Computed values

formula, space group, method, result
Hg2Zn3S4Se, Cm, hybrid DFT (HSE06), unit-cell volume 455.6 Å³; number of formula units Z 2
lead zinc selenide PbZnSe2, P3m1, rev-vdW-DF2, unit-cell volume 210.5 Å³; number of formula units Z 2
vanadium dioxide (VO2), Fm-3m, r2SCAN+rVV10, unit-cell volume (12 atoms) 104.6 Å³
zirconium titanium carbide ZrTiC2, P4/mmm, WC, unit-cell volume (4 atoms) 46.17 Å³; volume per atom 11.54 Å³
L10 NiPd, P4/mmm, DFT-PBEsol, unit-cell volume (2 atoms) 25.31 Å³
LiFePdF6, P-31c, DFT (r2SCAN), unit-cell volume 202.7 Å³; number of atoms in the cell 18
infinite-layer YNiO2, P4/mmm, DFT (LDA), unit-cell volume 43.08 Å³; number of atoms in the cell 4
zinc blende SiGe, F-43m, SCAN, unit-cell volume (8 atoms) 170.4 Å³
WPt, P-1, PET-OMat-S (machine-learned potential), unit-cell volume (Z = 2) 62.75 Å³; volume per atom 15.69 Å³
zinc cadmium fluoride Zn3CdF8, Pm-3m, PET-MAD-S 1.6 (machine-learned potential), unit-cell volume 132.3 Å³; number of atoms in the cell 12
tantalum titanium vanadium carbide Ta3Ti2V2C7, R-3m, PET-MAD-S 1.6 (machine-learned potential), unit-cell volume (hexagonal axes) 429.8 Å³; number of formula units Z 3
GaAlSeS, P-3m1, MACE-MPA-0+D3(BJ) (machine-learned potential), unit-cell volume 183.7 Å³; number of atoms in the cell 8; volume per atom 22.97 Å³